First-principles data

We ran N12 on ScAlN2 (space group P4/mmm) (+0.8% biaxial strain in the (001) plane) and found that its energy relative to the unstrained cell is 1.649 meV/atom and its mean in-plane stress, positive in tension is 3.572 GPa.
When TaNO (space group C2/m) (-2.4% biaxial strain in the (001) plane) is calculated with r2SCAN+D3(BJ), the energy relative to the unstrained cell is 24.35 meV/atom and the mean in-plane stress, positive in tension is -12.23 GPa.
When Ag2HgGeSe2Te2 (space group Fmm2) (+3% uniaxial strain along [100]) is calculated with SG4, the energy relative to the unstrained cell is 2.243 meV/atom and the uniaxial stress, positive in tension is 0.830 GPa.
We ran SG4 on CdHg3Zn3Te7 (space group R3m) (+1.2% biaxial strain in the (0001) plane) and found that its energy relative to the unstrained cell is 2.038 meV/atom and its mean in-plane stress, positive in tension is 0.905 GPa.
We ran CHGNet 0.3.0 (machine-learned potential) on Cr2Mn (space group Cmcm) (+1.6% biaxial strain in the (010) plane) and found that its energy relative to the unstrained cell is 2.021 meV/atom and its mean in-plane stress, positive in tension is 1.831 GPa.
When RuPdNi2B2 (space group Fmm2) (-2.4% biaxial strain in the (010) plane, other dimensions held) is calculated with GGA-PBEsol, the energy relative to the unstrained cell is 23.70 meV/atom and the mean in-plane stress, positive in tension is -16.88 GPa.
When Ti4PtS10 (space group C2/m) (+2% biaxial strain in the (001) plane) is calculated with rev-vdW-DF2, the energy relative to the unstrained cell is 6.246 meV/atom and the mean in-plane stress, positive in tension is 2.765 GPa.
We ran SevenNet-l3i5 (machine-learned potential) on dicobalt carbide (Co2C) (space group Pnnm) (-1.6% uniaxial strain along [001]) and found that its energy relative to the unstrained cell is 1.289 meV/atom and its uniaxial stress, positive in tension is -2.729 GPa.
When kesterite-type copper zinc tin sulphide (+1.2% biaxial strain in the (001) plane) is calculated with vdW-DF3-opt1, the energy relative to the unstrained cell is 1.377 meV/atom and the mean in-plane stress, positive in tension is 0.959 GPa.
We ran r²SCAN on Ni5Sn (space group Cmmm) (+3% biaxial strain in the (001) plane) and found that its energy relative to the unstrained cell is 10.79 meV/atom and its mean in-plane stress, positive in tension is 4.647 GPa.
We ran r²SCAN on CdZn2SeTe2 (space group P2) (+2.4% uniaxial strain along [010]) and found that its energy relative to the unstrained cell is 3.120 meV/atom and its uniaxial stress, positive in tension is 1.639 GPa.
We ran CHGNet 0.3.0 (machine-learned potential) on UCuSn (space group P6_3/mmc) (+2% biaxial strain in the (0001) plane) and found that its energy relative to the unstrained cell is 1.589 meV/atom and its mean in-plane stress, positive in tension is 1.097 GPa.
When LuSbI6 (space group C2) (+2% biaxial strain in the (001) plane) is calculated with SevenNet-0+D3(BJ) (machine-learned potential), the energy relative to the unstrained cell is 2.533 meV/atom and the mean in-plane stress, positive in tension is 0.481 GPa.
When CsRbTe2 (space group Pmc2_1) (+1% biaxial strain in the (001) plane) is calculated with GGA-PBEsol, the energy relative to the unstrained cell is 0.437 meV/atom and the mean in-plane stress, positive in tension is 0.170 GPa.
We ran r²SCAN on In3GaS3Se3 (space group R3) (-1% biaxial strain in the (0001) plane) and found that its energy relative to the unstrained cell is 2.191 meV/atom and its mean in-plane stress, positive in tension is -1.546 GPa.
When Na3TeF (space group Pm-3m) (-2.4% biaxial strain in the (001) plane) is calculated with GGA-PBEsol, the energy relative to the unstrained cell is 5.841 meV/atom and the mean in-plane stress, positive in tension is -1.914 GPa.
When D024 TiPt3 (+2% biaxial strain in the (0001) plane, other dimensions held) is calculated with GGA-PBEsol, the energy relative to the unstrained cell is 20.74 meV/atom and the mean in-plane stress, positive in tension is 10.97 GPa.
When Nb2Co2SiGe (space group P-4m2) (+2.4% uniaxial strain along [001]) is calculated with MACE-MPA-0 (machine-learned potential), the energy relative to the unstrained cell is 5.375 meV/atom and the uniaxial stress, positive in tension is 4.586 GPa.
We ran PET-MAD-S 1.6 (machine-learned potential) on anatase TiO2 (space group I41/amd) (+2% biaxial strain in the (100) plane) and found that its energy relative to the unstrained cell is 7.184 meV/atom and its mean in-plane stress, positive in tension is 4.863 GPa.
We ran r2SCAN+D3(BJ) on I8BrCl3 (space group P1) (-2.25% biaxial strain in the (100) plane, other dimensions held) and found that its energy relative to the unstrained cell is 2.771 meV/atom and its mean in-plane stress, positive in tension is -0.532 GPa.
When Ge5Si3C6 (space group Cm) (+1% biaxial strain in the (001) plane) is calculated with PET-OMat-S (machine-learned potential), the energy relative to the unstrained cell is 2.328 meV/atom and the mean in-plane stress, positive in tension is 2.826 GPa.
When CdHg5S4Te2 (space group P3m1) (+2% uniaxial strain along [11-20]) is calculated with HISS, the energy relative to the unstrained cell is 1.455 meV/atom and the uniaxial stress, positive in tension is 0.978 GPa.
We ran PET-OMat-S (machine-learned potential) on RbMgTlF4 (space group I4mm) (-1.2% biaxial strain in the (001) plane) and found that its energy relative to the unstrained cell is 1.406 meV/atom and its mean in-plane stress, positive in tension is -1.096 GPa.
We ran r²SCAN on Ga4Al2As3Sb3 (space group P3m1) (+1.5% biaxial strain in the (0001) plane) and found that its energy relative to the unstrained cell is 4.732 meV/atom and its mean in-plane stress, positive in tension is 1.971 GPa.